| compound | symmetry | system | functional | remark | result |
|---|---|---|---|---|---|
| CuBa2O2F | R-3m | - | DFT-r2SCAN | - | vibrational free energy (50 K) 38 meV/atom; vibrational free energy (100 K) 33 meV/atom; vibrational free energy (200 K) 12 meV/atom; vibrational free energy (298 K) -19 meV/atom; vibrational free energy (600 K) -154 meV/atom; vibrational free energy (1000 K) -391 meV/atom |
| Pt5Zn4Ga | Pmmm | (100) surface | DFT-r2SCAN | - | surface energy 1.39 J/m² |
| LaTe5 | Cmcm | - | r²SCAN+D4 | - | energy of formation -0.67 eV per atom |
| Rb2HF6B | Cm | - | DFT-r2SCAN | - | electrons per atom (filled shells, F 2p) 5.6; band centre from the valence band top (filled shells, F 2p) -2.18 eV |
| film of TmMg(100) on zinc silicon arsenide (100) | - | - | r²SCAN+rVV10 | this method failed a lab check: work of separation | work of separation 2.77 J/m² |
| Ba2HoGaSe5 | Cmc21 | - | DFT-HSE06 | - | volume 29.6 Å³ per atom |
| Sb2Se3 | P-3c1 | - | r²SCAN+D4 | - | barrier to sliding 1.08 meV/Å²; barrier to sliding, at the harder gap if there are two 1.08 meV/Å² |
| Ni3SbI3 | Pm | - | PET-OMat-S (machine-learned potential) | - | shear modulus (Hill average) 12.49 GPa; Young's modulus (Hill average) 33.63 GPa; Poisson's ratio (Hill average) 0.347; longitudinal speed of sound in a polycrystal 2.920 km/s; transverse speed of sound in a polycrystal 1.415 km/s; elastic Debye temperature 160.2 K |
| Al2CuAgSe4 | I-42m | - | DFT-r2SCAN | - | energy of formation -0.71 eV per atom |
| ordered MgSn0.5Ge0.5O3 | C2/m | - | r²SCAN-L | - | volume 10.1 Å³ per atom |
| In2Au3Si | Cmcm | - | DFT-r2SCAN | - | nearest neighbours (Au–Si) 2.58 Å; nearest neighbours (Au–In) 2.86 Å |
| Bi3Ca8AsO2 | Amm2 | - | DFT-PBEsol | - | mean electron mass 0.22 electron masses |
| SnNaCsF6 | Pbcn | - | r²SCAN shifted to the HSE06 gap | - | refractive index at 589 nm (along a) 1.44; refractive index at 589 nm (along b) 1.44; refractive index at 589 nm (along c) 1.43 |
| amorphous Sb50Se50 | - | - | r²SCAN+rVV10 | a learned potential made the glass | density 5.417 g/cm³; Young's modulus 21.738 GPa; mean coordination 2.636; mean bond length 2.701 Å; formation energy -0.127 eV/atom |
| Zr2PTe | R3m | - | DFT-r2SCAN | - | reflectance (450 nm) 37 %; reflectance (550 nm) 39 %; reflectance (633 nm) 44 %; reflectance (650 nm) 45 % |
| C9H7BrCuN3O2 | P-1 | - | r²SCAN+rVV10 | - | elastic constant (C45) -17.6 GPa; elastic constant (C46) -10.8 GPa; elastic constant (C56) 12.1 GPa |